BaAgCuSe2 (Cmme) by TM → volume of the unit cell (20 atoms) 469.3 Å³
germanium carbide (GeC) (P4̄m2) by PBEsol (remark: doubtful: it relaxed to a cell whose proportions differ from the given one's by over 8%) → volume of the unit cell (8 atoms) 98.55 Å³
potassium silver tantalum selenide KAg₂TaSe₄ (Ama2) by r²SCAN+rVV10 → volume of the unit cell (32 atoms) 932.5 Å³
Ag₁₃Al₃ intermetallic (Amm2) by r2SCAN → volume of the unit cell (32 atoms) 539.2 Å³